| Compound | Space group | Theory | Result |
|---|---|---|---|
| Ga7GeAs3S4 | R3m | r2SCAN+rVV10 | volume of the unit cell (hexagonal axes, Z = 3) 1010 Å³ |
| Ag2HgSiS4 | I-42m | MS1 | volume of the unit cell (16 atoms) 361.5 Å³; volume per atom 22.60 Å³ |
| Pd2B | I4/mcm | HSE | unit-cell volume 139.6 Å³; number of atoms in the cell 12 |
| beta-Y2Si2O7 | C2/m | MACE-MPA-0 (machine-learned potential) | volume of the unit cell (Z = 2) 296.0 Å³ |
| ordered Ba1.5Sr0.5RhH5 | Pmm2 | PET-OMat-S (machine-learned potential) | volume of the unit cell (16 atoms) 254.6 Å³ |
| Li2BrI | I-42d | r²SCAN | volume of the conventional unit cell 460.4 Å³; number of formula units Z 4 |
| L12 CrNi3 | Pm-3m | r²SCAN | cell volume V 43.90 Å³; number of formula units Z 1 |
| CaZnO2 | R3m | rigid-ion Morse (force field) | cell volume (hexagonal axes, 12 atoms) 178.8 Å³; volume per atom 14.90 Å³ |
| TiCd3 | Pmmn | MACE-MPA-0 (machine-learned potential) | volume of the unit cell (Z = 2) 161.9 Å³ |
| WC-type HfS | P-6m2 | DFT-LDA | unit cell volume (2 atoms) 32.55 Å³ |
| Sc4SbTe3 | I4/mmm | SevenNet-l3i5 (machine-learned potential) | volume of the unit cell (16 atoms) 406.3 Å³; volume per atom 25.39 Å³ |
| V2NiCu | P2/m | r²SCAN | unit cell volume (Z = 19) 919.6 Å³ |